DFT results

monoclinic ReCa2NaO6 (P2_1/c)
functional: r²SCAN
magnitude of CQ(Ca): 2.65 MHz
highest nuclear quadrupole resonance frequency of calcium: 0.516 MHz
zz component of the Re electric-field-gradient tensor in its principal axis system: -2.46 ×10²¹ V/m²
quadrupole asymmetry parameter for rhenium: 0.81
magnitude of CQ(Re): 115 MHz
highest nuclear quadrupole resonance frequency of rhenium: 31.5 MHz